DFT results

Task: estimate the r²SCAN result for Cu11Sb3 with Au on 11 of 22 Cu sites and In on 3 of 6 Sb sites.
Answer: volume change on forming from the elements -5.32 %, heat of formation -0.00653 eV/atom and energy above competing phases 0.090 eV/atom

Task: estimate the PBEsol+DMFT result for a thin film exposing the (101) face of Cu-Al compound Cu₂Al₅ (about 8 Å thick, with Co for the outermost Cu).
Answer: electronic heat capacity coefficient γ 16.758 mJ/(mol K²)

Q: What does r²SCAN give for YIrSbO (space group P4/nmm)?
A: The energy above hull is 154 meV/atom, the cohesive energy is 5.99 eV/atom, the states at Fermi level is 0.31 per eV per atom, the unenhanced Sommerfeld coefficient is 2.92 mJ/(mol K²), the density is 9.47 g/cm³ and the formation energy with spin-orbit coupling is -1.819 eV/atom.

Q: What does r²SCAN give for PbSi7 (space group R3)?
A: The lowest optical phonon at the zone centre (negative if imaginary) is 85.12 cm⁻¹, the mean linear thermal expansion coefficient at 300 K is 4.471 10⁻⁶/K, the mean Grüneisen parameter at 300 K is 0.581, the heat capacity at constant pressure at 300 K is 170.88 J/(mol K) and the entropy at 298.15 K is 199.28 J/(mol K).

Q: What does PBEsol+DMFT give for the iron chromium sulfide FeCr₂S₄ (space group C2/m) (at 3 GPa)?
A: The electronic heat capacity coefficient γ is 17.801 mJ/(mol K²).

Q: What does r²SCAN give for the Zr-Fe-Au compound Zr₅Fe₂Au (space group I4/mcm)?
A: The energy above hull is 104 meV/atom, the cohesive energy is 5.31 eV/atom, the states at Fermi level is 0.82 per eV per atom, the unenhanced Sommerfeld coefficient is 15.52 mJ/(mol K²), the density is 8.21 g/cm³ and the formation energy with spin-orbit coupling is -0.173 eV/atom.

Task: estimate the PBEsol+DMFT result for the barium nickel palladium antimonide Ba₂Ni₂Pd₂Sb₃ (space group I4̄m2) (remark: doubtful: differences from other cells or methods may come from unequal k-meshes, smearings or other settings).
Answer: electronic heat capacity coefficient γ 19.071 mJ/(mol K²)

Task: estimate the r²SCAN result for Heusler ScPd₂In (space group Fm3̄m).
Answer: isochoric heat capacity (50 K) 42.4 J/(mol K), isochoric heat capacity (100 K) 74.8 J/(mol K), isochoric heat capacity (200 K) 92.0 J/(mol K), isochoric heat capacity (298 K) 96.0 J/(mol K), isochoric heat capacity (600 K) 98.8 J/(mol K) and isochoric heat capacity (1000 K) 99.6 J/(mol K)

Q: What does r²SCAN give for the yttrium iridium germanide Y₂Ir₃Ge₅ (space group Cmc2₁)?
A: The energy above hull is 43 meV/atom, the cohesive energy is 5.64 eV/atom, the states at Fermi level is 0.36 per eV per atom, the unenhanced Sommerfeld coefficient is 8.5 mJ/(mol K²), the density is 10.51 g/cm³ and the formation energy with spin-orbit coupling is -0.729 eV/atom.

Q: What does r²SCAN give for TmFe4Si2 (space group Pnnm)?
A: The energy above hull is 12 meV/atom, the states at Fermi level is 0.41 per eV per atom, the unenhanced Sommerfeld coefficient is 6.79 mJ/(mol K²), the density is 7.64 g/cm³ and the net moment without 4f moments is 9.02 μB per formula unit.

Q: What does r²SCAN give for the Pt-Cu-Ag compound PtCuAg (space group P3m1)?
A: The energy above hull is 71 meV/atom, the cohesive energy is 4.20 eV/atom, the states at Fermi level is 0.35 per eV per atom, the unenhanced Sommerfeld coefficient is 2.46 mJ/(mol K²), the density is 13.81 g/cm³ and the formation energy with spin-orbit coupling is -0.043 eV/atom.

Q: What does r²SCAN give for the Y-Ag-Ga compound Y₃Ag₂Ga (space group P4/mmm)?
A: The energy above hull is 27 meV/atom, the cohesive energy is 3.93 eV/atom, the states at Fermi level is 0.55 per eV per atom, the unenhanced Sommerfeld coefficient is 7.86 mJ/(mol K²) and the density is 6.51 g/cm³.